Simulation summary

## (001) CoCu2Al8 surface in C2/m, 5.0 Å film
DFT-r2SCAN results
vacuum work function: 4.11 eV

## Pd4Cu4Zn in I4/mmm
DFT-r2SCAN results
minimum palladium–zinc bond distance d_min: 2.51 Å
dNN(Cu–Cu): 2.58 Å

## Cu3Au3Ta2Te8 in R3m, temperature: 600, bands: hse06, carriers: holes, doping: 19
AMSET without the carriers' screening of phonons (r2SCAN's bands fitted to HSE06's, with spin-orbit coupling) results
thermoelectric power from AMSET for 10¹⁹ holes/cm³ at 600 K: 374 μV/K
maximum p-type power factor at 600 K from AMSET: 29.6 μW/(cm K²)
p-type PF_max (AMSET, best axis, 600 K): 30.9 μW/(cm K²)
ratio of the maximum p-type power factor along the best axis to the worst-axis power factor at the same carrier concentration (AMSET, 600 K): 1.1
p-type zT_max at 600 K for an assumed κ_lat: 1.09

## HfRhPd2 in P4/mmm
DFT-r2SCAN results
ε″ (interband, 0.5 eV): 21
ε″ (interband, 0.75 eV): 20
ε″ (interband, 1 eV): 19
ε″ (interband, 1.25 eV): 15
ε″ (interband, 1.5 eV): 12
ε″ (interband, 2 eV): 21

## V3Pd7 in C2/m
DFT-r2SCAN results
bulk modulus: 175 GPa

## RbTlSrCl6 in P-31c
r2SCAN+rVV10 results
principal EFG component Vzz at the Sr site: 2.49 ×10²¹ V/m²
(Vxx − Vyy)/Vzz at the Sr site: 0.00
abs(CQ) for Sr: 18.4 MHz
max. NQR freq. (Sr): 3.06 MHz
principal EFG component Vzz at the Cl site: 12.6 ×10²¹ V/m²
(Vxx − Vyy)/Vzz at the Cl site: 0.27

## GaNbCN in P-6m2, on the lattice of ScNbCN
DFT-r2SCAN results
mean nearest-neighbour distance: 2.175 Å
average distance from the Ga site to its 6 nearest neighbors: 2.256 Å

## ZrTi4Fe5 in P4/mmm
DFT-r2SCAN results
magnetic moment per atom: 0.31 Bohr magnetons per atom